First-principles data

Formula	Functional	Remark	Conduction offset (film less substrate) [eV]
I4̄2d CuGaS₂(110)/F4̄3m GaP(110) interface	r2SCAN+rVV10 with HSE06 band edges	this method missed its lab check	-0.21
Fmmm Rb₂P₃(111)/R3m GeTe(112̄0) interface	r2SCAN+rVV10 with HSE06 band edges	-	0.57
P63/mmc WSe2(0001) on R-3m Bi2Te3(0001)	r2SCAN+rVV10 with HSE06 band edges	-	1.39
F-43m CdS(100) on F-43m GaAs(100), fit 2	HSE	this method missed its lab check	-0.40
F-43m GaP(110) on F-43m BeTe(110)	r2SCAN+rVV10 with HSE06 band edges	this method missed its lab check	-0.43
Pmn2₁ Cu₂MgSiSe₄(010)/Pnma BiCuS₂(001) interface	r2SCAN+rVV10 with HSE06 band edges	-	1.10